Computed values

| compound | space group | case | method | remark | result | experiment |
|---|---|---|---|---|---|---|
| monoclinic Rb<sub>7</sub>NbBi<sub>2</sub>Sb<sub>2</sub> | P2<sub>1</sub> | temperature: 300 | Boltzmann equation in PET-MAD, on a structure that the potential relaxed and DFT didn't | - | mean LTC at 300 K (phonon Boltzmann equation, machine-learned force field) 0.20 W m⁻¹ K⁻¹; lattice contribution to the thermal conductivity at 300 K, maximum over all directions (Boltzmann transport, machine-learnt potential) 0.20 W m⁻¹ K⁻¹; phonon thermal conductivity κ<sub>ph</sub> in the direction where it is lowest, from the Boltzmann equation with an ML potential at 300 K 0.19 W m⁻¹ K⁻¹; lattice thermal conductivity anisotropy ratio κ<sub>max</sub>/κ<sub>min</sub> at 300 K (BTE, machine-learned potential) 1.06; average isotopically pure lattice thermal conductivity at 300 K (BTE, machine-learning potential) 0.20 W m⁻¹ K⁻¹; mean ratio of phonon linewidth to phonon frequency at 300 K from the Boltzmann equation with MLIP force constants 5.24 % | - |
| tetragonal LuMn<sub>2</sub>Sn<sub>2</sub> | I4/mmm | - | PET-OMat-S (machine-learned potential) | not the ground state | arithmetic mean of the Voigt and Reuss shear moduli 21.91 GPa; E<sub>VRH</sub> 58.80 GPa; C<sub>11</sub> 65.68 GPa; C<sub>12</sub> 56.42 GPa; C<sub>13</sub> 52.15 GPa; C<sub>33</sub> 120.6 GPa | - |
| tetragonal La<sub>2</sub>NiPt<sub>4</sub>Ga<sub>3</sub> | P-4m2 | - | DFT (r2SCAN) | - | bulk modulus B<sub>0</sub> 136 GPa | - |
| monoclinic SrNbF<sub>7</sub> | P2<sub>1</sub>/m | - | DFT (r2SCAN) | - | energy spacing of the two uppermost valence bands 0.05 eV | - |
| CsCl-type LaHg | Pm-3m | - | DFT (r2SCAN) | - | local magnetic moment on La 0.19 μB | - |
| monoclinic Hf<sub>3</sub>O<sub>3</sub>N<sub>2</sub> | Cm | Ce<sub>Hf</sub>, site 2a at 0.06 0 0.69, in the growth that favours it most | r2SCAN with HSE06 band edges | - | E<sub>f</sub>(q = -3, E<sub>F</sub> = E<sub>VBM</sub>) 13.32 eV; E<sub>f</sub>(q = -4, E<sub>F</sub> = E<sub>VBM</sub>) 17.79 eV | - |
| Sn(AsO4)(OH) | P-1 | - | DFT (r2SCAN) | - | calculated smallest direct gap 3.35 eV; calculated E<sub>g</sub>^SOC 3.35 eV | - |
| monoclinic Fe<sub>6</sub>O<sub>7</sub>F<sub>5</sub> | C2 | - | r2SCAN+U | - | F a-axis RMS displacement at 298 K 0.084 angstrom; u<sub>rms</sub>(F) along b at 298 K 0.101 angstrom; root mean square atomic displacement (F, ∥ c, 298 K) 0.094 angstrom | - |
| hexagonal Ti<sub>4</sub>CuC<sub>2</sub>S | P-6m2 | - | DFT (r2SCAN) | - | NN Ti–C separation 2.13 angstrom; NN Ti–S separation 2.48 angstrom; NN Ti–Cu separation 2.71 angstrom | - |
| monoclinic MgBe<sub>2</sub>S<sub>3</sub> | Cc | at 600 K | DFT (r2SCAN) | - | κ<sub>ph</sub> ∥ a 9.7 W m⁻¹ K⁻¹; lattice thermal conductivity along the b axis 9.7 W m⁻¹ K⁻¹; c-axis lattice thermal conductivity 9.7 W m⁻¹ K⁻¹ | - |
| TaW3 | Immm | +2% biaxial strain in the (001) plane | DFT (r2SCAN) | - | lowest optical phonon frequency at Γ (imaginary shown as negative) 151.7 cm^-1 | - |
| monoclinic Sr<sub>2</sub>In<sub>3</sub>Bi<sub>2</sub> | C2/m | (1 0 0) slab, 16.8 Å film | hybrid DFT (HSE06) | - | calculated energy gap 0.00 eV | - |
| orthorhombic BaPt<sub>2</sub>Al | Pmmn | - | DFT (r2SCAN) | - | PDOS(E<sub>F</sub>) of barium 5d orbitals per eV per atom of Ba 0.30; PDOS(E<sub>F</sub>) of platinum 5d orbitals per eV per atom of Pt 0.15; PDOS(E<sub>F</sub>) of aluminum 3p orbitals per eV per atom of Al 0.43 | - |
| tetragonal Hf<sub>3</sub>CoNi<sub>2</sub> | P4/mmm | - | DFT (r2SCAN) | - | N(E<sub>F</sub>) 0.62 per eV per atom | - |
| monoclinic K<sub>2</sub>MnZr<sub>2</sub>Se<sub>6</sub> | C2/m | - | r2SCAN+rVV10 | - | maximum sphere-projected spin moment 4.41 μB | - |
| W2MoTe2Se4 | P3m1 | - | r2SCAN shifted to the HSE06 gap+SOC | - | refractive index for 589 nm light polarised normal to the c axis 4.60; refractive index along the c axis at 589 nm 3.41 | - |
| orthorhombic ordered InAs<sub>0.25</sub>P<sub>0.75</sub> | Amm2 | - | r2SCAN+rVV10 | - | energy above the convex hull 4 meV per atom; cohesive energy E<sub>c</sub> 3.39 eV atom⁻¹; ρ<sub>calc</sub> 4.98 g cm⁻³ | - |
| Ag5CuF8 | I-4 | - | r2SCAN and HSE06 | - | 16 component of the elastic stiffness tensor in Voigt notation -4.6 GPa | - |
| AuGeSb | F-43m | +2% uniaxial strain along [110] | hybrid DFT (HSE06) | - | calculated energy gap 0.00 eV | - |
| orthorhombic carbon dioxide (CO<sub>2</sub>) | Pna2<sub>1</sub> | - | HSE06+BSE | - | electron–hole binding energy of the lowest direct excitonic state 1.691 eV; E<sub>opt</sub> (first bright exciton) 8.668 eV; RI at 589 nm (incl. excitons) 1.813 | CO2 (cubic): refractive index = 1.4 (at 589 nm, solid CO2) |
| hexagonal Hf<sub>3</sub>CoPd<sub>2</sub>Al<sub>3</sub> | P-62m | - | DFT (r2SCAN) | - | mean Hf Bader volume 14.2 Å^3; mean Co Bader volume 25.0 Å^3; mean Pd Bader volume 25.8 Å^3; mean Al Bader volume 10.1 Å^3 | - |
| full-Heusler Co<sub>2</sub>TiSn | - | - | DFT (r2SCAN) | - | shear modulus G 92 GPa; Young modulus 234 GPa | - |
| cubic iron monosilicide (FeSi) | Pm-3m | Sn<sub>Si</sub>, 1 in 16 | DFT (LDA) | doubtful: it includes the strain energy of another functional's geometry | ΔE<sub>sub</sub> 3.02 eV | - |
| monoclinic Yb<sub>2</sub>Co<sub>3</sub>O<sub>8</sub> | C2 | - | hybrid DFT (HSE06) | - | calculated energy gap 2.48 eV | - |